Calculated properties

Formula; Symmetry; System; Functional; Remark; Theoretical electronic band gap [eV]; expt.
CsRbI2O6; No. 6; lattice parameters set to CsKI2O6 values; DD-RSH-CAM; -; 5.7; -
MoCo2; Fd-3m; -; HSE06 hybrid DFT; -; 0.0; -
NdAsO4; No. 88; -; DD-r2SCANH; 4f levels left out; 7.6; -
CdSn2Se2Te; No. 139; -; DFT-LDA; -; 0.0; -
alpha-KNO3; No. 62; -; r2SCAN+D3; -; 3.5; -
Ag2In2GeO6; No. 12; -; HSE06 hybrid DFT; -; 1.9; -
tetragonal ZrO2; -; biaxially strained by +2% in the (100) plane, cell otherwise fixed; HSE06 hybrid DFT; -; 5.6; unstrained ZrO2 (tetragonal, P42/nmc): band gap 5.8 eV
K2SrZrTe4; P2/m; -; HSE06 hybrid DFT; -; 0.8; -
BaY2F8; No. 12; -; HSE06 hybrid DFT; -; 9.5; -
Sr3Nb2O8; R-3m; -; HSE06 hybrid DFT; -; 5.8; -
LiAlTiO4; P4122; -; r2SCAN meta-GGA; -; 4.4; -
RbCrI3; No. 15; -; HSE06 hybrid DFT; -; 2.3; -